Simulation summary

| compound | symmetry | system | functional | result |
|---|---|---|---|---|
| Bi3CuO6 | P2/m | Bi 4f7/2 core level | HSE06 hybrid DFT | binding energy relative to the valence band maximum 155.48 eV |
| BaCu2S2 | Pnma | Ba 3d core level, reference: barium, in space group 229 | r2SCAN meta-GGA | binding energy relative to the valence band maximum 779.90 eV; XPS binding energy shift -0.60 eV; initial-state term of the binding energy shift ΔEB -1.67 eV; final-state contribution to the CLS 1.07 eV |
| Ga4As3P | P-43m | Ga 2p XPS peak, reference: gallium, in space group 64 | r2SCAN meta-GGA | binding energy relative to the valence band maximum 1116.63 eV; XPS binding energy shift 0.23 eV; initial-state term of the binding energy shift ΔEB -0.36 eV; final-state contribution to the CLS 0.59 eV |
| LiTaO3 | Pnma | O 1s core level, reference: IrO2, in space group 136 | r2SCAN meta-GGA | binding energy relative to the valence band maximum 528.26 eV; XPS binding energy shift -1.74 eV; initial-state term of the binding energy shift ΔEB -3.31 eV; final-state contribution to the CLS 1.58 eV |
| Cs4SnO4 (cesium tin oxide) | P2_1/c | O 1s XPS peak, reference: IrO2, in space group 136 | r2SCAN meta-GGA | binding energy relative to the valence band maximum 527.41 eV; XPS binding energy shift -2.59 eV; initial-state term of the binding energy shift ΔEB -4.00 eV; final-state contribution to the CLS 1.40 eV |
| chalcopyrite-type CuPN2 | - | P 2p XPS peak, reference: CoP, in space group 62 | r2SCAN meta-GGA | binding energy relative to the valence band maximum 132.95 eV; XPS binding energy shift 3.45 eV; initial-state term of the binding energy shift ΔEB 1.93 eV; final-state contribution to the CLS 1.52 eV |
| Ba4P2O | Cmce | P 2p3/2 XPS peak | HSE06 hybrid DFT | binding energy relative to the valence band maximum 126.45 eV |
| Sr3P6O6N8 | P-3 | Sr 3d5/2 XPS peak | HSE06 hybrid DFT | binding energy relative to the valence band maximum 131.15 eV |
| SO3 | P2_1/c | S 2p XPS peak, reference: 2H-TaS2, in space group 194 | r2SCAN meta-GGA | binding energy relative to the valence band maximum 166.97 eV; XPS binding energy shift 6.16 eV; initial-state term of the binding energy shift ΔEB 3.65 eV; final-state contribution to the CLS 2.52 eV |
| InAlP2 (indium aluminum phosphide) | I-42d | Al 2p XPS peak, reference: aluminium, in space group 225 | r2SCAN meta-GGA | binding energy relative to the valence band maximum 72.50 eV; XPS binding energy shift -0.20 eV; initial-state term of the binding energy shift ΔEB -0.97 eV; final-state contribution to the CLS 0.78 eV |
| CuNbN2 | R-3m | N 1s core level, reference: TiN, in space group 225 | r2SCAN meta-GGA | binding energy relative to the valence band maximum 395.82 eV; XPS binding energy shift -1.35 eV; initial-state term of the binding energy shift ΔEB -1.44 eV; final-state contribution to the CLS 0.09 eV |
| TiSnO4 | I41md | Sn 3d5/2 core level | HSE06 hybrid DFT | binding energy relative to the valence band maximum 481.08 eV |
| orthorhombic SiSe2 | - | Se 3d XPS peak, reference: 2H-NbSe2, in space group 194 | r2SCAN meta-GGA | binding energy relative to the valence band maximum 53.85 eV; XPS binding energy shift 0.75 eV; initial-state term of the binding energy shift ΔEB -0.33 eV; final-state contribution to the CLS 1.09 eV |
| LaTiNbO6 (lanthanum titanium niobium oxide) | C2 | Nb 3d5/2 XPS peak | HSE06 hybrid DFT | binding energy relative to the valence band maximum 202.75 eV |
| 2H-AgAlO2 | - | Al 2p3/2 XPS peak | HSE06 hybrid DFT | binding energy relative to the valence band maximum 71.71 eV |
| BaTi2O5 (barium titanium oxide) | Pnma | Ba 3d XPS peak, reference: barium, in space group 229 | r2SCAN meta-GGA | binding energy relative to the valence band maximum 777.57 eV; XPS binding energy shift -2.93 eV; initial-state term of the binding energy shift ΔEB -4.88 eV; final-state contribution to the CLS 1.95 eV |
| orthorhombic GeS | Pnma | Ge 3d XPS peak, reference: germanium, in space group 227 | r2SCAN meta-GGA | binding energy relative to the valence band maximum 29.92 eV; XPS binding energy shift 0.56 eV; initial-state term of the binding energy shift ΔEB 0.03 eV; final-state contribution to the CLS 0.53 eV |
| BaCuScSe3 | Cmcm | Ba 3d core level, reference: barium, in space group 229 | r2SCAN meta-GGA | binding energy relative to the valence band maximum 780.26 eV; XPS binding energy shift -0.24 eV; initial-state term of the binding energy shift ΔEB -1.42 eV; final-state contribution to the CLS 1.18 eV |
| Sc2Ti2O7 | C2/m | O 1s core level, reference: IrO2, in space group 136 | r2SCAN meta-GGA | binding energy relative to the valence band maximum 527.52 eV; XPS binding energy shift -2.48 eV; initial-state term of the binding energy shift ΔEB -3.94 eV; final-state contribution to the CLS 1.46 eV |
| cubic BN | - | B 1s XPS peak, reference: ZrB2, in space group 191 | r2SCAN meta-GGA | binding energy relative to the valence band maximum 188.78 eV; XPS binding energy shift 0.88 eV; initial-state term of the binding energy shift ΔEB -1.01 eV; final-state contribution to the CLS 1.90 eV |
| chalcopyrite BeGeAs2 | - | Be 1s XPS peak, reference: beryllium, in space group 194 | r2SCAN meta-GGA | binding energy relative to the valence band maximum 111.61 eV; XPS binding energy shift -0.19 eV; initial-state term of the binding energy shift ΔEB -0.18 eV; final-state contribution to the CLS -0.01 eV |
| BiSbTe3 | P2/m | Sb 3d5/2 XPS peak | HSE06 hybrid DFT | binding energy relative to the valence band maximum 526.01 eV |
| alpha-Si3N4 | - | Si 2p3/2 XPS peak | HSE06 hybrid DFT | binding energy relative to the valence band maximum 99.52 eV |
| Al4SbAs3 | P-43m | Al 2p3/2 core level | HSE06 hybrid DFT | binding energy relative to the valence band maximum 72.79 eV |